Computed values

Task: estimate the DFT-LDA result for MgZn2S3 (Cc).
Answer: unit-cell volume (Z = 4) 473.1 Å³

Task: estimate the r²SCAN result for Fe5Al6 (Immm).
Answer: unit-cell volume (Z = 2) 291.9 Å³

Q: What does r2SCAN+rVV10 give for Hg$_{3}$Tl$_{2}$Ge$_{2}$Se$_{8}$ (#16)?
A: The unit-cell volume is 419.4 Å³, the number of atoms in the cell is 15 and the volume per atom is 27.96 Å³.

Task: estimate the PBE+D3(BJ) result for TaSe2 (P63/mmc).
Answer: unit-cell volume (Z = 2) 128.5 Å³

Q: What does DFT-LDA give for beta-MoSi2 (P6222)?
A: The unit-cell volume (9 atoms) is 117.8 Å³.

Task: estimate the r²SCAN result for NiCoW$_{2}$Si$_{2}$ (#12).
Answer: unit-cell volume (12 atoms) 144.8 Å³ and volume per atom 12.07 Å³

Q: What does rev-vdW-DF2 give for germanium monoselenide (GeSe) (#156)?
A: The unit-cell volume is 51.95 Å³, the number of formula units Z is 1 and the volume per atom is 25.98 Å³.

Q: What does DFT-LDA give for Al$_{6}$N$_{5}$P (#187)?
A: The unit-cell volume is 195.4 Å³ and the number of atoms in the cell is 12.